Simulation summary

According to DFT-r2SCAN, tetragonal Ta₅Ge₃ (#140) has a net moment of 0.00 μB per atom.
At the DFT-r2SCAN level, tetragonal VZrSi (#129) shows a net moment of 0.00 μB per atom.
According to r²SCAN+U, triclinic CrLi₂O₃ (#2) (remark: the magnetic order is undecided) has a net moment of 0.33 μB per atom.
At the HSE06+D3 level, triclinic Ba₃N₂O₆H₄ (#2) shows a net moment of 0.00 μB per atom.
According to DFT-r2SCAN, orthorhombic cesium molybdenyl iodate (#33) has a net moment of 0.00 μB per atom.
According to DFT-HSE06, monoclinic MnCu₃K₃F₁₂ (#15) has a net moment of 0.00 μB per atom.
According to DFT-r2SCAN, cubic CaNa (#221) has a net moment of 0.00 μB per atom.
At the r²SCAN+rVV10 level, tetragonal YBrF (#129) (remark: the magnetic order is undecided) shows a net moment of 0.00 μB per atom.
According to r²SCAN+rVV10, monoclinic AgNaO₂ (#12) has a net moment of 0.00 μB per atom.
According to r²SCAN+rVV10, monoclinic ThRaBr₆ (#7) has a net moment of 0.00 μB per atom.
At the DFT-HSE06 level, BiMnO3 (C2/c) shows a net moment of 0.00 μB per atom. Experiment gives BiMnO3 (C2/c) a saturation moment per atom of 0.72 μB (monoclinic perovskite).
According to r²SCAN+rVV10, AgCrOF2 (I4/mcm) has a net moment of 0.00 μB per atom.